compound; symmetry; method; volume [Å³ per atom]
KNa2Hg3SbP; R3m; PBEsol; 29.0
Cs2K2O; Cmcm; r2SCAN; 49.8
CaPbTe2; P4/mmm; r2SCAN+rVV10; 33.2
Rb3FeS3; P2_1/c; r2SCAN+rVV10; 29.6